First-principles data

compound & symmetry & method & result \\
\hline
TaTc & Pm-3m & r2SCAN & cell volume V (2 atoms) 31.88 Å³; volume per atom 15.94 Å³ \\
CrMoPAs3 & Cm & PBEsol & cell volume V 180.4 Å³; number of formula units Z 2; volume per atom 15.03 Å³ \\